## RhSi in Pnma
r²SCAN results
r2SCAN resistivity of a square wire of width 8 nm at 300 K, including any spin-orbit correction: 34.7 μΩ-cm
electron transport relaxation time τ_tr at 300 K (Drude model, r2SCAN, incl. any SOC correction): 14.9 fs
phonon-limited electrical resistivity at 77 K from the Ziman formula: 8.54 μΩ-cm
r2SCAN plasma energy including any spin-orbit correction: 2.55 eV
temperature coefficient of the phonon-limited resistivity at 300 K (r2SCAN, with any spin-orbit correction): 0.368 % per K
resistivity anisotropy ρ_max/ρ_min (r2SCAN, with any spin-orbit correction): 10.01

## Ni5GeAs in P4/mmm
r²SCAN results
r2SCAN resistivity of a square wire of width 8 nm at 300 K, including any spin-orbit correction: 37.8 μΩ-cm
electron transport relaxation time τ_tr at 300 K (Drude model, r2SCAN, incl. any SOC correction): 16.3 fs
ρ_ph(77 K) from Ziman's formula (r2SCAN, with any SOC correction): 3.85 μΩ-cm
r2SCAN plasma energy including any spin-orbit correction: 3.51 eV
temperature coefficient of the phonon-limited resistivity at 300 K (r2SCAN, with any spin-orbit correction): 0.363 % per K
resistivity anisotropy ρ_max/ρ_min: 1.15

## NaCa2Ga2N2H in I4/mmm, spin-orbit: if heavy
r²SCAN results
r2SCAN resistivity of a square wire of width 8 nm at 300 K, including any spin-orbit correction: 21.8 μΩ-cm

## MgNi5As2 in Immm
r²SCAN results
r2SCAN resistivity of a square wire of width 8 nm at 300 K, including any spin-orbit correction: 52.8 μΩ-cm
electron mean free time in the Drude model at 300 K: 14.19 fs
ρ_ph(77 K) from Ziman's formula (r2SCAN, with any SOC correction): 6.69 μΩ-cm
r2SCAN plasma frequency: 2.96 eV
temperature coefficient of the phonon-limited resistivity at 300 K (r2SCAN, with any spin-orbit correction): 0.359 % per K
resistivity anisotropy ρ_max/ρ_min (r2SCAN, with any spin-orbit correction): 1.38